First-principles data

monoclinic ZrSnSe2Te2 [Cm], -3.6% biaxial strain parallel to (100) by r2SCAN+D3(BJ) -> lattice constant a 14.97 Å, lattice constant b 3.716 Å, lattice constant c 6.756 Å, density 6.139 g/cm³, mean distance to the nearest neighbour 2.725 Å, shortest distance from Zr to its first shell of neighbours 2.613 Å
trigonal PdFeSbO6 [P-31c] by r2SCAN+U -> electrons per atom (filled shells, Fe 3d) 5.6, band centre from the valence band top (filled shells, Fe 3d) -6.30 eV, electrons per atom (filled shells, Pd 4d) 7.8, band centre from the valence band top (filled shells, Pd 4d) -3.94 eV, electrons per atom (filled shells, Sb 5s) 0.7, band centre from the valence band top (filled shells, Sb 5s) -8.17 eV
orthorhombic Ni8SiP2 [Immm] by r2SCAN -> states at the Fermi level 0.55 per eV per atom
AgAlTe2 [I-42d], Ru substituting for Ag, 10% Ru by PBEsol+DMFT -> largest lasting moment of a d shell in the paramagnet 2.459 μB, largest instantaneous moment of a d shell 2.593 μB
tetragonal ZnRuNi2 [P4/mmm] by r2SCAN -> net moment 0.00 μB/atom
trigonal PtAcBr [P-3m1] by r2SCAN+rVV10 -> energy above hull 54 meV/atom, cohesive energy 5.46 eV/atom, density 8.82 g/cm³, formation energy with spin-orbit coupling -1.622 eV/atom
CuGa2O2(PO4) [C2/m], (021) surface by r2SCAN (remark: may be polar) -> surface energy 0.69 J/m2
orthorhombic Si5C [Imm2], external pressure of 1.5 GPa by Tersoff (force field) (remark: doubtful: it relaxed to a cell whose proportions differ from the given one's by over 8%) -> volume 15.8 Å³/atom
Im-3m Fe(110) on Pnma Cr3C2(001), fit 2 by r2SCAN+rVV10 -> shortest distance across 2.20 Å
Y2Nb2GeSi [P4mm] by r2SCAN -> magnetisation 0.13 T, spin polarisation at Fermi level 36 %
monoclinic Sr2MgB2O6 [C2/m], electron transport by r2SCAN + SOC -> Seebeck coefficient at 900 K (doping 1e+18 per cm³) -610 μV/K, Seebeck coefficient at 900 K (doping 1e+19 per cm³) -413 μV/K, Seebeck coefficient at 900 K (doping 1e+20 per cm³) -227 μV/K, Seebeck coefficient at 900 K (doping 1e+21 per cm³) -100 μV/K
MnCu14Au [Amm2] by r2SCAN -> sizes of spin moments (with spin-orbit coupling, Mn) 3.94 μB
V15Mo [Cmmm] by r2SCAN -> volume 13.5 Å³/atom
LiSmCu2P2 [P-3m1] by HSE06 -> undoped conductivity over relaxation time (300 K) 59 ×10¹⁸ per Ω m s, undoped conductivity over relaxation time (600 K) 61 ×10¹⁸ per Ω m s, undoped conductivity over relaxation time (900 K) 65 ×10¹⁸ per Ω m s
Li3Pt4Ge [I4/mmm], spin-orbit: if heavy by the Boltzmann equation for a metal (on r2SCAN's electron-phonon coupling, with PBEsol's spin-orbit correction) -> phonon-limited resistivity at 300 K 4.50 μΩ cm, phonon-limited resistivity at 300 K along the best direction in r2SCAN, with any correction for spin-orbit coupling 4.37 μΩ cm, ratio of the highest to the lowest resistivity by direction in r2SCAN, with any correction for spin-orbit coupling 1.05, mean free path of electrons at 300 K in r2SCAN, with any correction for spin-orbit coupling 46.5 nm, Drude lifetime of the electrons at 300 K in r2SCAN, with any correction for spin-orbit coupling 37.7 fs, resistivity at 300 K of a square wire 8 nm wide in r2SCAN, with any correction for spin-orbit coupling 27.0 μΩ cm
monoclinic HfBaSb2O8 [C2/m] by PBEsol -> lowest optical phonon at the zone centre (negative if imaginary) -39.85 cm⁻¹, mean electronic relative permittivity 3.653, long-wavelength refractive index (mean over directions) 1.911
orthorhombic InIrMg [Fddd] by r2SCAN -> volume 19.4 Å³/atom
triclinic CsCO2N4 [P-1] by r2SCAN -> energy above hull 674 meV/atom, cohesive energy 4.32 eV/atom, density 3.16 g/cm³
monoclinic HgMgSe2 [P2_1/m] by PBEsol -> calculated widest gap near the Fermi level 0.501 eV, calculated gap between filled and empty levels 0.501 eV
α-PbO2-type SnO2 [Pbcn] by r2SCAN -> energy above hull 17 meV/atom, cohesive energy 4.83 eV/atom, density 7.03 g/cm³, formation energy with spin-orbit coupling -1.844 eV/atom; vs measured: SnO2 (P42/mnm): cohesive energy = 330 kcal/mol, or 4.77 eV per atom, formation enthalpy = -577.6 kJ/mol (298 K); SnO2 (cassiterite, P42/mnm): density = 7 g/cm³ (synthetic)
RbCuTiSe2S [Cmcm] by r2SCAN -> absorption of a small sphere in water (400 to 700 nm) 18 μm²/μm³, absorption of a small sphere in water (700 to 1350 nm) 4.5 μm²/μm³
Nb7O13 [P-1] by r2SCAN -> net moment 0.00 μB/atom
monoclinic Au3PdTi [Cm], double counting: fixed, bands: pbesol, kelvin: 600 by PBEsol+DMFT at 600 K with a fixed double counting -> magnetic ions' share of the states at the poorer edge of the gap by DMFT, taken as 0 if there is no gap or a wide band sets it 0.00 %
orthorhombic La2SiO4Se [Pbcm] by r2SCAN -> nearest neighbours (Si–O) 1.63 Å, nearest neighbours (La–O) 2.51 Å, nearest neighbours (La–Se) 3.05 Å